DFT results

Within r²SCAN+rVV10, In3TeSe3 in R-3 is found to have an exfoliation energy normalised by in-plane area of 17.9 meV/Å², an energy cost per atom of exfoliating a layer of 54 meV atom⁻¹ and a monolayer ionization energy of 4.99 eV.

1T-ZrSe2 in P-3m1 was studied in r²SCAN+rVV10, where its exfoliation energy normalised by in-plane area equals 19.1 meV/Å² and its exfoliation energy without dispersion correction equals 4.41 meV/Å².

Al2S3 in P-3m1 was studied in r²SCAN+rVV10, where its exfoliation energy normalised by in-plane area equals 16.8 meV/Å².

Within r²SCAN+rVV10, BeTe (beryllium telluride) in R-3m is found to have an exfoliation energy normalised by in-plane area of 15.6 meV/Å², an energy cost per atom of exfoliating a layer of 53 meV atom⁻¹ and an exfoliation energy from a more stable stacking of 15.9 meV/Å².

Within r²SCAN+rVV10, CuAsO4 in C2/m is found to have an exfoliation energy normalised by in-plane area of 25.8 meV/Å², an energy cost per atom of exfoliating a layer of 69 meV atom⁻¹, an exfoliation energy without layer relaxation of 31.3 meV/Å² and a monolayer ionization energy of 8.42 eV.

Within r²SCAN+D4, orthorhombic germanium(II) sulfide in Pnma is found to have an exfoliation energy normalised by in-plane area of 26.9 meV/Å².

monoclinic vanadium(IV) telluride in C2/m was studied in r²SCAN+rVV10, where its exfoliation energy normalised by in-plane area equals 24.0 meV/Å² and its exfoliation energy without dispersion correction equals 7.23 meV/Å².

Within r²SCAN+rVV10, TlNbOBr4 in C2 is found to have an exfoliation energy normalised by in-plane area of 15.3 meV/Å², an energy cost per atom of exfoliating a layer of 66 meV atom⁻¹ and a monolayer ionization energy of 6.92 eV.